Rb2WF6 in No. 164 was studied in r2SCAN+U (remark: the magnetic order is undecided), where its magnetic moment per formula unit equals 2.00 μB. Within r²SCAN, CoPt2Pd5 in No. 139 (remark: doubtful; another spin order may be lower) is found to have a total spin moment per formula unit of 4.26 μB. ZnAl2SiN4 in No. 82 was studied in r²SCAN, where its total spin moment equals 0.00 μB per formula unit. Within r2SCAN+U, CdZn3Ni4Pd2Pt2O16 in No. 25 is found to have a net magnetic moment per formula unit of 0.00 μB. AgGaO2 in No. 122 was studied in HSE06, where its total spin moment equals 0.00 μB per formula unit. Within r2SCAN+rVV10, La2MgSnTe6 in No. 194 is found to have a magnetic moment of 0.00 μB/formula unit. Within PBEsol, LaMn7O12 in Im-3 is found to have a net magnetic moment of 27.43 μB/formula unit. Within r²SCAN, FeAg in P4/mmm is found to have a net magnetic moment per formula unit of 3.0 μB. Within r²SCAN, Sr2SnSiO6 in No. 225 is found to have a magnetic moment per formula unit of 0.00 μB. EuMnOS in No. 186 was studied in r²SCAN, where its total spin moment equals 0.00 μB/formula unit. SrCaGe in Pnma was studied in PBE, where its magnetic moment equals 0.00 μB per formula unit. CuF2 in No. 91 was studied in r2SCAN+rVV10, where its magnetic moment per formula unit equals 0.00 μB.